Formula, Symmetry, Method, Result
rhombohedral Ag2LaMg, "R-3m, rhombohedral", DFT-HSE06, "volume of the conventional unit cell (hexagonal axes, Z = 3) 293.0 Å³"
tetragonal Cu2La3O7, "I4/mmm, tetragonal", DFT-r2SCAN, cell volume 301.5 Å³; number of atoms in the cell 24
DyTi2In3Ga, Fmm2, DFT-PBEsol, cell volume V (Z = 4) 566.6 Å³; volume per atom 20.24 Å³
hexagonal B2InSeZr4, "P-6m2, hexagonal", vdW-DF3-opt1, volume of the unit cell 146.2 Å³; number of formula units Z 1
tetragonal MgNb2Ti, "P4/mmm, tetragonal", DFT-HSE06, volume of the conventional unit cell (Z = 1) 73.42 Å³
Sb4O5Br2, P21/c, r2SCAN+rVV10, unit cell volume (22 atoms) 451.7 Å³; volume per atom 20.53 Å³
monoclinic Al2S4Te, "C2/m, monoclinic", r2SCAN+D3(BJ)-ATM+SOC, unit cell volume (Z = 2) 330.8 Å³; volume per atom 23.63 Å³
tetragonal Cl4CsH2K, "I422, tetragonal", r2SCAN+SOC, unit-cell volume (16 atoms) 439.4 Å³